According to r2SCAN, tetragonal AlIrSr [P4/nmm, #129] has a n(Ir 5d) per atom summed over filled states of 8.5, an Ir 5d-band center vs. E$_F$ (occupied states) of -2.41 eV, a n(Al 3p) per atom summed over filled states of 2.1 and an Al 3p-band center vs. E$_F$ (occupied states) of -3.75 eV.

According to r2SCAN, tetragonal In$_5$AgHf$_4$ [P4/mmm, #123] has a n(In 5p) per atom summed over filled states of 2.3 and an In 5p-band center vs. E$_F$ (occupied states) of -3.35 eV.

According to r2SCAN, cubic GaCuNiZr [F-43m, #216] has a n(Zr 4d) per atom summed over filled states of 3.3, a Zr 4d-band center vs. E$_F$ (occupied states) of -2.64 eV, a n(Ni 3d) per atom summed over filled states of 8.8, a Ni 3d-band center vs. E$_F$ (occupied states) of -1.90 eV, a n(Cu 3d) per atom summed over filled states of 9.7 and a Cu 3d-band center vs. E$_F$ (occupied states) of -3.53 eV.

According to r2SCAN, SrAg2In6 [P4/mmm] has a n(Ag 4d) per atom summed over filled states of 9.8, an Ag 4d-band center vs. E$_F$ (occupied states) of -5.13 eV, a n(In 5s) per atom summed over filled states of 1.3, an In 5s-band center vs. E$_F$ (occupied states) of -4.88 eV, a n(In 5p) per atom summed over filled states of 1.9 and an In 5p-band center vs. E$_F$ (occupied states) of -3.37 eV.

According to r2SCAN, tetragonal SnAlTi$_2$ [P4/mmm, #123] has a n(Ti 3d) per atom summed over filled states of 3.0, a Ti 3d-band center vs. E$_F$ (occupied states) of -1.50 eV, a n(Al 3p) per atom summed over filled states of 2.4, an Al 3p-band center vs. E$_F$ (occupied states) of -3.55 eV, a n(Sn 5s) per atom summed over filled states of 1.2 and a Sn 5s-band center vs. E$_F$ (occupied states) of -8.60 eV.

According to r2SCAN, Tm2NiSn6 [Cmmm] has a n(Tm 5d) per atom summed over filled states of 2.3, a Tm 5d-band center vs. E$_F$ (occupied states) of -2.39 eV, a n(Ni 3d) per atom summed over filled states of 8.9, a Ni 3d-band center vs. E$_F$ (occupied states) of -2.13 eV, a n(Sn 5s) per atom summed over filled states of 1.4 and a Sn 5s-band center vs. E$_F$ (occupied states) of -7.46 eV.

According to r2SCAN, Sc3Zr2NbN6 [C2/m] has a n(N 2p) per atom summed over filled states of 4.2 and a N 2p-band center vs. E$_F$ (occupied states) of -4.77 eV.

At the r2SCAN level, tetragonal Fe$_4$NbHf$_3$ [P4/mmm, #123] shows a n(Hf 5d) per atom summed over filled states of 3.2, a Hf 5d-band center vs. E$_F$ (occupied states) of -2.39 eV, a n(Nb 4d) per atom summed over filled states of 4.3, a Nb 4d-band center vs. E$_F$ (occupied states) of -2.63 eV, a n(Fe 3d) per atom summed over filled states of 6.9 and a Fe 3d-band center vs. E$_F$ (occupied states) of -1.78 eV.